compound	symmetry	theory	result
Ce<sub>2</sub>SnAt<sub>2</sub>	R-3m	r2SCAN+rVV10	Ce-projected spin moment magnitude from a calculation with spin-orbit coupling 1.01 μ_B
Cs<sub>2</sub>NaUBr<sub>6</sub>	Fm-3m	r2SCAN+U	U-projected spin moment magnitude from a calculation with spin-orbit coupling 2.67 μ_B; total spin magnetic moment with spin-orbit coupling 2.90 μB per formula unit
LiTl2US4	P2/m	r2SCAN meta-GGA	U-projected spin moment magnitude from a calculation with spin-orbit coupling 1.08 μ_B
Al<sub>2</sub>PuCmO<sub>6</sub>	Cm	r2SCAN+U	Pu-projected spin moment magnitude from a calculation with spin-orbit coupling 4.31 μ_B; size of the spin moment μ<sub>S</sub> per curium atom with spin-orbit interaction included 6.27 μ_B; total spin magnetic moment with spin-orbit coupling 1.98 μB per formula unit
Zn2Au2CeLa2Si4	Immm	r2SCAN meta-GGA	Ce-projected spin moment magnitude from a calculation with spin-orbit coupling 0.95 μ_B; total spin magnetic moment with spin-orbit coupling 1.12 μB per formula unit
K<sub>4</sub>Ce<sub>3</sub>PuSe<sub>8</sub>	R-3m	r2SCAN+rVV10	Ce-projected spin moment magnitude from a calculation with spin-orbit coupling 1.00 μ_B; Pu-projected spin moment magnitude from a calculation with spin-orbit coupling 4.66 μ_B
Na<sub>3</sub>LaPu<sub>2</sub>Te<sub>6</sub>	C2/m	r2SCAN+rVV10	Pu-projected spin moment magnitude from a calculation with spin-orbit coupling 4.79 μ_B; total spin magnetic moment with spin-orbit coupling 9.74 μB per formula unit
Ta<sub>3</sub>NbFe<sub>8</sub>	R3m	r2SCAN meta-GGA	Ta-projected spin moment magnitude from a calculation with spin-orbit coupling 0.29 μ_B; Fe-projected spin moment magnitude from a calculation with spin-orbit coupling 2.40 μ_B; total spin magnetic moment with spin-orbit coupling 16.80 μB per formula unit
Tl3GdBr6	C2	r2SCAN+rVV10	Gd-projected spin moment magnitude from a calculation with spin-orbit coupling 6.95 μ_B; total spin magnetic moment with spin-orbit coupling 6.98 μB per formula unit
gadolinium diiodide	R3m	r2SCAN+rVV10	Gd-projected spin moment magnitude from a calculation with spin-orbit coupling 7.39 μ_B; total spin magnetic moment with spin-orbit coupling 7.98 μB per formula unit
Sr2CaTaO6	C2/m	r2SCAN meta-GGA	O-projected spin moment magnitude from a calculation with spin-orbit coupling 0.16 μ_B; total spin magnetic moment with spin-orbit coupling 1.00 μB per formula unit
Sr<sub>3</sub>Ce<sub>2</sub>PaN<sub>6</sub>	C2/m	r2SCAN meta-GGA	Ce-projected spin moment magnitude from a calculation with spin-orbit coupling 0.46 μ_B; total spin magnetic moment with spin-orbit coupling 0.98 μB per formula unit